DFT results

W8Nb (I4/mmm, tetragonal), under biaxial strain of -3% in the (001) plane
functional: MACE-MPA-0 (machine-learned potential)
strain energy per atom: 61.13 meV/atom
average in-plane stress (tensile positive): -20.57 GPa